DFT results

With PBEsol+DMFT, we obtain for TiZn5 (Cmmm) a largest lasting moment of a d shell in the paramagnet of 0.387 μB, a largest instantaneous moment of a d shell of 1.815 μB and a mass enhancement of the quasiparticles of 1.267.

Calculations on Mn3AuN (P-4m2) with PBEsol+DMFT yield a largest lasting moment of a d shell in the paramagnet of 3.148 μB and a largest instantaneous moment of a d shell of 3.404 μB.

Calculations on Ni6SnSb (P-6m2) with PBEsol+DMFT yield a largest lasting moment of a d shell in the paramagnet of 0.088 μB, a largest instantaneous moment of a d shell of 0.981 μB and a mass enhancement of the quasiparticles of 1.501.

With PBEsol+DMFT, we obtain for Ta4RuCo7 (P2/m) (-1.2% biaxial strain in the (001) plane) a largest lasting moment of a d shell in the paramagnet of 0.260 μB, a largest instantaneous moment of a d shell of 1.510 μB and a mass enhancement of the quasiparticles of 1.340.

With PBEsol+DMFT, we obtain for HfRh3 (R-3m) a largest lasting moment of a d shell in the paramagnet of 0.070 μB, a largest instantaneous moment of a d shell of 1.250 μB and a mass enhancement of the quasiparticles of 1.121.

With PBEsol+DMFT, we obtain for ilmenite-type LiNbO3 (R-3) a largest lasting moment of a d shell in the paramagnet of 0.000 μB and a largest instantaneous moment of a d shell of 1.365 μB.

Calculations on Nb (Im-3m) with PBEsol+DMFT yield a largest lasting moment of a d shell in the paramagnet of 0.139 μB, a largest instantaneous moment of a d shell of 1.745 μB and a mass enhancement of the quasiparticles of 1.122.

Calculations on TiMoS2Se2 (P3m1) with PBEsol+DMFT yield a largest lasting moment of a d shell in the paramagnet of 0.056 μB, a largest instantaneous moment of a d shell of 1.755 μB and a mass enhancement of the quasiparticles of 1.093.

With PBEsol+DMFT, we obtain for Ni6CuAu (P2/m) (1 + 1 superlattice) a largest lasting moment of a d shell in the paramagnet of 0.372 μB, a largest instantaneous moment of a d shell of 1.028 μB and a mass enhancement of the quasiparticles of 2.431.

Calculations on a (001)-oriented film of Rh2Ni3 (about 13 Å thick ({110} on the underlying cubic axes), with Co for the outermost Ni) with PBEsol+DMFT yield a largest lasting moment of a d shell in the paramagnet of 1.446 μB, a largest instantaneous moment of a d shell of 1.860 μB and a mass enhancement of the quasiparticles of 2.512.

Calculations on the beta-Cr2N(10-10) surface (P-31m) (4.1 Å film) with PBEsol+DMFT yield a largest lasting moment of a d shell in the paramagnet of 0.742 μB, a largest instantaneous moment of a d shell of 2.176 μB and a mass enhancement of the quasiparticles of 1.832.

Calculations on Ti substituting for Mg in MgSiO3 post-perovskite (Cmcm) (1 in 10) with PBEsol+DMFT yield a largest lasting moment of a d shell in the paramagnet of 1.925 μB and a largest instantaneous moment of a d shell of 2.042 μB.

Calculations on VCu5Al2 (Pmmm) with PBEsol+DMFT yield a largest lasting moment of a d shell in the paramagnet of 1.516 μB and a largest instantaneous moment of a d shell of 2.402 μB.

Calculations on beta-Nb2C (P-31m) (at 9 GPa) with PBEsol+DMFT yield a largest lasting moment of a d shell in the paramagnet of 0.000 μB, a largest instantaneous moment of a d shell of 1.689 μB and a mass enhancement of the quasiparticles of 1.084.

Calculations on YRu2Sb2 (I4/mmm) with PBEsol+DMFT yield a largest lasting moment of a d shell in the paramagnet of 0.043 μB, a largest instantaneous moment of a d shell of 1.424 μB and a mass enhancement of the quasiparticles of 1.098.

With PBEsol+DMFT, we obtain for NbSn (Pm-3m) a largest lasting moment of a d shell in the paramagnet of 0.159 μB, a largest instantaneous moment of a d shell of 1.787 μB and a mass enhancement of the quasiparticles of 1.131.

With PBEsol+DMFT, we obtain for Co5Ge (P-3m1) (at 2.5 GPa) a largest lasting moment of a d shell in the paramagnet of 1.513 μB, a largest instantaneous moment of a d shell of 1.834 μB and a mass enhancement of the quasiparticles of 4.116.

With PBEsol+DMFT, we obtain for C2CuN2Se2 (C2/m) a largest lasting moment of a d shell in the paramagnet of 0.050 μB, a largest instantaneous moment of a d shell of 0.419 μB and a mass enhancement of the quasiparticles of 1.021.

With PBEsol+DMFT, we obtain for Zr3V3C5N (P4/mmm) (on the lattice of Ti3V3C5N) a largest lasting moment of a d shell in the paramagnet of 0.465 μB, a largest instantaneous moment of a d shell of 1.805 μB and a mass enhancement of the quasiparticles of 1.262.

With PBEsol+DMFT, we obtain for CuNiO2 (I4_122) a largest lasting moment of a d shell in the paramagnet of 1.799 μB and a largest instantaneous moment of a d shell of 1.855 μB.

With PBEsol+DMFT, we obtain for Mn2Zn2N (P4/mmm) a largest lasting moment of a d shell in the paramagnet of 3.450 μB and a largest instantaneous moment of a d shell of 3.570 μB.

Calculations on CrAs2Se6 (R3) (+2.4% biaxial strain in the (0001) plane) with PBEsol+DMFT yield a largest lasting moment of a d shell in the paramagnet of 2.747 μB and a largest instantaneous moment of a d shell of 3.097 μB.

Calculations on FeRh7 (I4/mmm) with PBEsol+DMFT yield a largest lasting moment of a d shell in the paramagnet of 2.245 μB and a largest instantaneous moment of a d shell of 2.664 μB.

With PBEsol+DMFT, we obtain for Mn3HgS3Te (Pmm2) (on the lattice of Mg3HgS3Te) a largest lasting moment of a d shell in the paramagnet of 4.809 μB and a largest instantaneous moment of a d shell of 4.828 μB.